Computed values

Crystal & Space group & Functional & Remark & Result \\
\hline
CeTh₃O₈ & Pmmm, orthorhombic & r²SCAN & - & total spin moment 0.00 μB/formula unit \\
rutile CuF₂ & P4₂/mnm, tetragonal & HSE & not the ground state & total magnetic moment 0.00 μB/formula unit \\
Y₃IrSn₂ & Pnma, orthorhombic & r²SCAN & - & magnetic moment per formula unit 0.20 μB \\
Rb2Cd2O3 & C2/m & r²SCAN & - & total spin moment 0.00 μB per formula unit \\
MgMn₂SSe₂ & Imm2, orthorhombic & GGA-PBEsol & not the ground state & net magnetic moment 9.99 μB per formula unit \\
Na2HfVO4 & P4/mmm & LAK & another spin order may be lower & magnetic moment 2.48 μB per formula unit \\
Sr₂Sc₂Sn₂O & I4/mmm, tetragonal & r²SCAN & - & total spin moment 0.00 μB per formula unit \\
HfCoSi & F-43m & r²SCAN & another spin order may be lower & magnetic moment 0.97 μB per formula unit \\
CsRh4GeSiAs & P4/mmm & r²SCAN & - & total spin moment per formula unit 0.00 μB \\
GdY2Ni9 & R-3m & r²SCAN & - & magnetic moment per formula unit 5.25 μB \\
BaPdH3 & Pm-3m & GGA-PBE & - & total magnetic moment per formula unit 0.00 μB \\
Ge₃Se₇ & C2, monoclinic & r2SCAN+rVV10 & - & total magnetic moment per formula unit 0.00 μB \\
Ni₅Ge & Cmmm, orthorhombic & GGA-PBEsol & - & total moment μ_tot 0.61 μB per formula unit \\
PbSn₃O₈ & P2₁/c, monoclinic & r2SCAN+rVV10 & - & total magnetic moment 0.00 μB per formula unit \\
Ac₂MgSb₄ & P4̄m2, tetragonal & r²SCAN & - & total spin moment per formula unit 0.00 μB \\
K₆Li₄Ba₅Mg₅H₃₀ & R3m, rhombohedral & r²SCAN & - & net moment 0.00 μB/formula unit \\
SrPb₂SnTe₄ & P4/mmm, tetragonal & r2SCAN+rVV10 & - & magnetic moment 0.00 μB/formula unit \\
CrVO₃F & Amm2, orthorhombic & r2SCAN+U & - & net moment 4.00 μB/formula unit \\
Ca₆MnO₈ & Fm3̄m, cubic & r2SCAN+U & - & total spin moment 0.00 μB per formula unit \\
K₂NaMgF₆ & Fm3̄m, cubic & r²SCAN & - & total spin moment 1.0 μB/formula unit \\
Li2Mn3F8 & R-3m & rev-vdW-DF2 & - & magnetic moment 15.00 μB per formula unit \\
Nb₃Ru₅B₂ & P4/mbm, tetragonal & r²SCAN & - & net moment 0.00 μB/formula unit \\
Ag₄NiO₃ & C2/c, monoclinic & PBE+U & - & net magnetic moment 0.00 μB per formula unit \\
WReOs₂B₂ & P3m1, trigonal & r²SCAN & - & net magnetic moment 0.00 μB/formula unit \\